C10H8Cl2CuN2 (P-1, triclinic) was studied in r2SCAN+rVV10, where its hole effective mass at 5° from [111] equals 2.2 m_0 and its hole effective mass at 12° from [1−11] equals 5.9 m_0.
Within DFT-HSE06, MgCd4Se5(11-20) (R3m, rhombohedral) (top layer MgCd4Se5, then MgCd4Se5, from the bulk band edges) is found to have a valence band maximum below the vacuum level of 6.30 eV.
Within r2SCAN+U, K2CoSi3O8 (P1) is found to have a mean K Bader volume of 20.6 Å^3, a mean Co Bader volume of 11.8 Å^3, a mean Si Bader volume of 2.8 Å^3 and a mean O Bader volume of 17.4 Å^3.
Within r2SCAN+U and HSE06, NiMnTi2O6 (R3, rhombohedral) is found to have an elastic constant C11 of 335 GPa, an elastic constant C12 of 163 GPa, an elastic constant C13 of 115 GPa, an elastic constant C33 of 265 GPa, an elastic constant C44 of 72.7 GPa and an elastic constant C14 of 8.4 GPa.
NaMnCrF6 (P321, trigonal) was studied in r2SCAN+U, where its E above hull equals 0.0 meV atom⁻¹ and its density equals 3.49 g cm⁻³. In the lab, it shows a density of 3.52 g/cm³ (single crystal).
Within DFT-r2SCAN, La4P3S (Cmmm, orthorhombic) is found to have a mean atomic volume of 27.3 A^3/atom.
melt-quenched amorphous In33.3Zn5.3Sn2O59.3 was studied in r2SCAN+rVV10 (remark: a learned potential made the glass), where its density equals 6.828 g cm⁻³, its elastic modulus equals 113.899 GPa, its mean coordination of the cations equals 5.544, its average bond length d_avg equals 2.148 Å and its ΔE_form equals -1.760 eV atom⁻¹.
InSnF5 (Immm, orthorhombic) was studied in DFT-r2SCAN, where its ratio of bulk to shear moduli (K/G) equals 3.43, its longitudinal wave velocity equals 4.63 km s⁻¹, its shear sound velocity equals 2.12 km s⁻¹, its average sound speed v_avg equals 2.39 km s⁻¹, its Θ_D equals 272 K and its lower limit of lattice thermal conductivity equals 0.72 W/m·K.
CuAu-ordered GaAlAs2 (P-4m2, tetragonal) was studied in QSGW with the vertex, where its quasiparticle band gap from QSGW including vertex corrections equals 2.16 eV and its minimum direct band gap from QSGW with vertex corrections equals 2.25 eV.
The (10-12) surface of MnSnVF6 (P-31c) (ending in 2 F over 2 F and MnV) was studied in r2SCAN+U, where its specific surface energy equals 0.33 J/m^2.
MnFeCo2Al4 (Imm2, orthorhombic) was studied in DFT-r2SCAN, where its density equals 5.66 g cm⁻³, its ΔE vs. competing phases equals 47 meV atom⁻¹, its cohesive energy per atom equals 4.33 eV atom⁻¹ and its DOS at the Fermi level equals 0.30 per eV per atom.
Ni2GaSe2S (Cc) was studied in DFT-r2SCAN (remark: may be too low, without LO-TO splitting), where its phonon cutoff frequency equals 374 cm^-1.
IrCu (R-3m, rhombohedral) was studied in DFT-r2SCAN (remark: the magnetic order is undecided), where its net spin moment equals 0.19 μB per atom.
BaYFe2O5(1 0 3) (P4/mmm, tetragonal) (top layer O, then Fe, O, YO0.5 (out of YO) and O, from the bulk band edges) was studied in r2SCAN+U, where its E_vac − E_CBM equals 3.45 eV.
BeSnPAs (I212121) was studied in DFT-r2SCAN, where its incompressibility equals 74 GPa.
Within DFT-r2SCAN, NaAgCu2F8 (I-4, tetragonal) is found to have a ΔE(VB1–VB2) of 0.64 eV.
Within DFT-r2SCAN, AgGa2SbS2 (Cmc2_1, orthorhombic) is found to have a net spin moment of 0.00 μB per atom.
Within DFT-HSE06, a Te vacancy (VTe) in TeSe5 (C2, monoclinic) (remark: From another starting structure this defect rearranged the whole cell, so a lower form exists, its energies are upper limits, and its levels may be wrong) is found to have a (-1/-2) charge transition level above the VBM of 0.70 eV and a (-1/-2) charge transition level below the CBM of 0.68 eV.
C8H6N2S6 (P2_1/c, monoclinic) (P = 1 GPa) was studied in HSE06+D3(BJ), where its effective mass of electrons equals 0.57 m_0.
Within DFT-r2SCAN, CaPdPtGe2 (P4/nmm, tetragonal) is found to have an ε′(633 nm) of -13 and an absorptive part ε_2 of the complex permittivity for 633 nm light of 13.
C5H5NO3S (P2_1/c, monoclinic) (P = 6 GPa) was studied in HSE06+D3, where its computed E_gap equals 4.16 eV.
CaSn2S4 (Pnma, orthorhombic) was studied in r2SCAN+rVV10, where its incompressibility equals 43 GPa.
CsLaCuCl6 (C2, monoclinic) was studied in r2SCAN+rVV10, where its formation energy equals -1.99 eV atom⁻¹.
Within DFT-r2SCAN, V5S6 (P-31c, trigonal) (absolute temperature 600 K) is found to have a κ_lat (a axis) of 4.3 W/m·K, a b-direction phonon thermal conductivity k_ph of 4.3 W/m·K and a c-axis lattice thermal conductivity of 5.8 W/m·K.